r2SCAN+rVV10 predicts that cubic CsNa3Sr4Cl12 (Im-3) has a ηQ(Sr) of 0.00, a Sr quadrupolar coupling constant CQ (absolute value) of 3.41 MHz, a highest pure quadrupole resonance frequency of strontium of 0.569 MHz, a Vzz at the Cl nucleus of -2.03 ×10²¹ V/m², a ηQ(Cl) of 0.79 and a Cl quadrupolar coupling constant CQ (absolute value) of 4.01 MHz.